{"formula": "non-crystalline In₂₆.₈Ga₆.₈Al₆.₄O₆₀", "xc": "r2SCAN+rVV10", "remark": "a learned potential made the glass", "harmonic heat capacity (100 K) [J/(g K)]": 0.173, "harmonic heat capacity (150 K) [J/(g K)]": 0.257, "harmonic heat capacity (200 K) [J/(g K)]": 0.322, "harmonic heat capacity (250 K) [J/(g K)]": 0.370, "harmonic heat capacity (300 K) [J/(g K)]": 0.406, "harmonic heat capacity (400 K) [J/(g K)]": 0.451}
{"formula": "monoclinic CoPaLi₂H₈", "sg": "#10", "xc": "DFT-r2SCAN", "states at the Fermi level [per eV per atom]": 0.18}
{"formula": "Y2CoSn6", "sg": "Cmmm", "xc": "DFT-r2SCAN", "states at Fermi level with spin-orbit coupling [per eV per atom]": 0.40}
{"formula": "diamond cubic Si", "case": "nickel interstitial paired with a substitutional nitrogen dopant", "xc": "DFT-HSE06", "remark": "the host may rearrange around N_Si–Ni_i(-1); shallow levels aren't counted", "lowest stable charge [e]": -1}
{"formula": "monoclinic MgCu₂F₈", "sg": "#14", "xc": "DFT-r2SCAN", "hole mass (along b) [m_e]": 1.5, "hole mass (at 20° from [101]) [m_e]": 32}
{"formula": "Na2Os2Sb5", "sg": "Fmmm", "case": "no spin", "xc": "DFT-r2SCAN", "formation energy [eV/atom]": 0.08}
{"formula": "Y5In2Si", "sg": "Pbam", "xc": "DFT-r2SCAN", "width of hyperbolic range [eV]": 0.00, "mean interband ε2 from 800 to 2500 nm": 35}
{"formula": "monoclinic BaK₅I₆", "sg": "#12", "xc": "r2SCAN+rVV10", "mean Bader basin volume (K) [Å³]": 22.9, "mean Bader basin volume (Ba) [Å³]": 32.6, "mean Bader basin volume (I) [Å³]": 61.3}
{"formula": "trigonal Nb₃SBr₄Cl₃", "sg": "#156", "xc": "r2SCAN+rVV10", "volume [Å³/atom]": 24.0}
{"formula": "In0.3125Ga0.6875As0.3125Sb0.6875/In0.0625Ga0.9375As0.125Sb0.875 on InAs(001)", "xc": "HSE06+SOC", "hole barrier from the first layer into the second [eV]": -0.0758, "calculated second layer's gap [eV]": 0.449}
{"formula": "orthorhombic MnGeO₄", "sg": "#65", "case": "at 600 K", "xc": "r2SCAN+U", "frequency below which heat is carried (50%) [cm-1]": 142, "frequency below which heat is carried (90%) [cm-1]": 339}
{"formula": "orthorhombic Al₃In₂Au₈", "sg": "#65", "xc": "DFT-r2SCAN", "unscreened plasma energy of free electrons [eV]": 6.39, "least unscreened plasma energy over polarisations [eV]": 6.04, "plasmonic quality −ε1/ε2 at 633 nm": 1.4, "sunlight absorbed by an opaque piece [%]": 18, "daylight through a 10 nm film [%]": 22, "width of hyperbolic range [eV]": 0.00}